{"compound": "cubic Laves phase YbAl2", "method": "r2SCAN+D4", "volume of the conventional unit cell (24 atoms) [Å³]": 474.0, "volume per atom [Å³]": 19.75}